crystal	space group	functional	energy of formation [eV/atom]
K4Nb6O17	Pna21	revPBE+D3	-2.48
Au3CuTi4	P4mm, tetragonal	DFT-r2SCAN	-0.38